Compound & Space group & Functional & Static refractive index n(0) & Electronic contribution to the dielectric constant & Refractive index at 589 nm & Static electronic birefringence & Refractive-index anisotropy at 589 nm & Photon energy at which the direct absorption coefficient reaches 1 μm⁻¹ [eV] \\
\hline
triclinic Cl$_9$InLiNb$_3$ & P-1, No. 2 & r²SCAN shifted to the HSE06 gap & 2.56 & 6.58 & 2.12 & 0.031 & 0.069 & 1.44 \\